DFT-HSE06 gives the (100) surface of Ba₂Cu₂O₅ (space group Pna2₁) (terminated by O (out of BaO) over Cu, Ba (out of BaO) and O, from the bulk band edges) an E_vac − E_CBM of 3.20 eV. MS1 gives the (112̄0) surface of calcium zirconium trioxide (space group R3c) (8.4 Å film) an E_vac − E_CBM of 1.84 eV. r²SCAN+U gives the (011̄2) surface of kutnahorite (CaMn(CO₃)₂) (terminated by a half-occupied layer of O over a half-occupied layer of C₂O₂, a half-occupied layer of O and CaMn, from the bulk band edges) an E_vac − E_CBM of 2.16 eV. DFT-HSE06 gives the (121) surface of Y₂ZnS₄ (space group Pnma) (terminated by S over 2 S, from the bulk band edges) an E_vac − E_CBM of 3.43 eV. DFT-r2SCAN predicts that the (010) surface of Cu₂HgSiSSe₃ (space group Cm) (12.0 Å film) has an E_vac − E_CBM of 4.80 eV. DFT-HSE06 predicts that the (101̄0) surface of tripotassium phosphide (space group P6₃/mmc) (terminated by a half-occupied layer of K over K₂P, from the bulk band edges) has an E_vac − E_CBM of 1.32 eV. DFT (LDA) gives the (100) surface of Ag₂AlBO₄ (space group I4̄) (9.6 Å film) an E_vac − E_CBM of 4.87 eV. DFT-HSE06 gives the (001) surface of beta-SrGe(PO₄)₂ (terminated by a half-occupied layer of Sr over O, from the bulk band edges) an E_vac − E_CBM of -1.16 eV.